- K2CdZn2Te4 (C2/m): r²SCAN+rVV10 shifted to the HSE06 gap refractive index at 589 nm (at 34° from c) 2.72, refractive index at 589 nm (at 14° from a) 2.84, refractive index at 589 nm (along b) 2.86
- HfMn2As2 (I4/mmm): DFT-LDA volume 14.3 Å³/atom
- EuRu2Ge2 (No. 139): r2SCAN meta-GGA plasma frequency 2.92 eV, rms Fermi velocity 2.96 ×10⁵ m/s, resistivity times mean free path 19.7 ×10⁻¹⁶ Ω m², lowest plasma frequency 2.89 eV, highest plasma frequency 2.93 eV, resistivity times mean free path along best axis 19.1 ×10⁻¹⁶ Ω m²
- TlHoSe2 (No. 166), for T = 300 K: r²SCAN+rVV10 lattice thermal conductivity (a) 1.8 W/(m K), lattice thermal conductivity (b) 1.8 W/(m K), lattice thermal conductivity (c) 1.3 W/(m K)
- Cd7Si8As5P12 (No. 1), treated as non-magnetic: r²SCANh calculated band gap 0.00 eV
- GeAs (R3m), at 300 K: r²SCAN+rVV10 frequency below which heat is carried (50%) 62 cm-1, frequency below which heat is carried (90%) 108 cm-1
- Y2C3N6 (No. 12): GLLB-SC calculated smallest direct gap 5.094 eV
- Y8PSe3S4 (R-3m): r2SCAN meta-GGA (remark: metallic, and in good metals electrons carry most of the heat) bulk over shear modulus 1.84, longitudinal sound speed 5.49 km/s, transverse sound speed 3.08 km/s, mean sound speed 3.43 km/s, Debye temperature 362 K, minimum lattice thermal conductivity 0.82 W/(m K)
- ordered Ru2Si0.5Ge0.5 (No. 14), 2:2 superlattice: DFT (PBEsol) density of states within about 0.4 eV of the Fermi level 0.820 states/eV per atom, shear modulus (Hill average) 108.1 GPa, Young's modulus (Hill average) 286.6 GPa, Poisson's ratio (Hill average) 0.325, longitudinal speed of sound in a polycrystal 6.280 km/s, transverse speed of sound in a polycrystal 3.199 km/s
- perovskite KMgF3 (Pm-3m), O on F's site: r²SCAN with HSE06 band edges unpaired electrons (charge +1) 2, unpaired electrons (charge 0) 1, unpaired electrons (charge -1) 0.00
- FeV16O41 (Pmm2): r²SCAN+U+rVV10 nearest neighbours (V–O) 1.57 Å, nearest neighbours (Fe–O) 1.73 Å
- CaPdIn (No. 62): r2SCAN meta-GGA plasma energy (a) 4.0 eV, plasma energy (b) 5.2 eV, plasma energy (c) 3.7 eV
- zinc-blende GaSb (F-43m), Ga on Sb's site next to Zn on Ga's site: HSE06 hybrid DFT (remark: Ga_Sb(0) may not be converged) binding energy (positive if they attract) (Fermi level at the valence band's top) 0.36 eV, binding energy (positive if they attract) (between neutral defects) 0.36 eV
- TiRh4Ga3 (No. 123): r2SCAN meta-GGA absorption of a small sphere in water (400 to 700 nm) 9.0 μm²/μm³, absorption of a small sphere in water (700 to 1350 nm) 5.5 μm²/μm³
- Ni3MoTe4 (P-43m): r2SCAN meta-GGA interband ε2 (3 eV) 10, interband ε2 (5 eV) 9.6
- In2VTe4 (P-3m1): r²SCAN+rVV10 log moment slope with log volume 0.12, hydrostatic bulk modulus 28.5 GPa
- Cu2ZrTe3 (No. 12), vacant Zr site, Δμ at the growth limit of lowest defect ΔHf: r²SCAN+rVV10 with HSE06 band edges formation energy with Fermi level at valence band top (charge 0) 1.43 eV, formation energy with Fermi level at valence band top (charge -1) 1.47 eV, formation energy with Fermi level at valence band top (charge -2) 1.55 eV, formation energy with Fermi level at valence band top (charge -3) 2.06 eV, formation energy with Fermi level at valence band top (charge -4) 3.07 eV
- Sr(N3)2 (No. 70), p-type carriers: HSE06+SOC (remark: The holes are so heavy that they may hop rather than move in bands, which the calculation assumes) Seebeck coefficient at 900 K (doping 1e+18 per cm³) 872 μV/K, Seebeck coefficient at 900 K (doping 1e+19 per cm³) 674 μV/K, Seebeck coefficient at 900 K (doping 1e+20 per cm³) 476 μV/K, Seebeck coefficient at 900 K (doping 1e+21 per cm³) 278 μV/K
- Sr8IrAg2 (C2/m): r²SCAN+rVV10 energy of formation -0.10 eV/atom
- Y9Mg3C2 (No. 164): r2SCAN meta-GGA bulk modulus 54 GPa
- CaPtAl (Pnma): r2SCAN meta-GGA interband ε2 (0.5 eV) 67, interband ε2 (0.75 eV) 44, interband ε2 (1 eV) 35, interband ε2 (1.25 eV) 25, interband ε2 (1.5 eV) 19, interband ε2 (2 eV) 12
- Pd7In (No. 225): DFT (PBEsol) phonon-limited resistivity at 300 K 13.7 μΩ cm
- TiSnBi (No. 70): r2SCAN meta-GGA energy of formation -0.20 eV/atom
- CsCo2SbBr8 (No. 148), recoil-free γ-ray resonance absorption by antimony-121: r²SCAN+rVV10 isomer shift against InSb (Sb) -9.56 mm/s, quadrupole coupling (Sb) 0.14 mm/s, field gradient Vzz (Sb) -0.33 ×10²¹ V/m², field gradient's asymmetry (Sb) 0.00
- Ti2NbV2Fe (No. 12), (100) in-plane biaxial strain of -4.5%: HSE06 hybrid DFT density of states within about 0.2 eV of the Fermi level 0.483 states/eV per atom, energy relative to the unstrained cell 60.71 meV/atom, mean in-plane stress, positive in tension -15.19 GPa
- thortveitite-type In2Si2O7, for T = 300 K: r2SCAN meta-GGA lattice thermal conductivity 9.5 W/(m K), isotopically pure lattice thermal conductivity 9.5 W/(m K), lattice thermal conductivity in 100 nm grains 5.6 W/(m K), lattice thermal diffusivity 4.0 mm²/s, isochoric heat capacity 2.35 MJ/(m³ K), heat capacity weighted anharmonic linewidth percent of frequency 1.6
- Sc4RhInGa2 (R-3m): r2SCAN meta-GGA electrons per atom (filled shells, In 5p) 2.4, band centre from the Fermi level (filled shells, In 5p) -2.95 eV, electrons per atom (filled shells, Ga 4s) 1.2, band centre from the Fermi level (filled shells, Ga 4s) -6.80 eV, electrons per atom (filled shells, Ga 4p) 2.5, band centre from the Fermi level (filled shells, Ga 4p) -2.68 eV
- Ca3Mn2V3O12 (No. 230): HSE06 hybrid DFT calculated gap of one spin 5.51 eV
- B2PAs (No. 115), uniaxial ε_[100] = -3.6%, ε⊥ = 0: HSE06 hybrid DFT calculated band gap 1.41 eV
- V3Mn2Al (No. 99): r2SCAN meta-GGA unscreened plasma energy of free electrons 3.29 eV, least unscreened plasma energy over polarisations 1.80 eV, lowest plasmon 16.70 eV, sunlight absorbed by an opaque piece 44 %, daylight through a 10 nm film 19 %, width of hyperbolic range 0.00 eV
- Na2YPuO4 (No. 10): r²SCAN+U electrons per atom (filled shells, O 2p) 5.0, band centre from the valence band top (filled shells, O 2p) -4.01 eV
- Hf7Co2Bi2 (No. 44): r2SCAN meta-GGA colour CIELAB (L*) 75, colour CIELAB (a*) 1, colour CIELAB (b*) -1, colour CIELAB (C*) 2